Simulation summary

| Formula | Space group | Method | B_0 [GPa] |
|---|---|---|---|
| C14Cl8S2 | P2_1/c, No. 14 | SevenNet-l3i5+D3(BJ) (machine-learned potential) | 14 |
| Mo8Ga7NiO32 | Fmm2, No. 42 | r2SCAN+U | 215 |
| Pt2RhSb | P4/mmm | r2SCAN | 216 |
| FeCu4S4 | I-42m, No. 121 | r2SCAN | 85 |
| Y4GeSbSe2 | P2/m, No. 10 | r2SCAN+rVV10 | 73 |
| C13H17N3O | Cc | r2SCAN+rVV10 | 12 |
| Mg5Sb | Cmmm | PBEsol | 42 |
| Ga2Te3 | I4_1md, No. 109 | r2SCAN+rVV10 | 22 |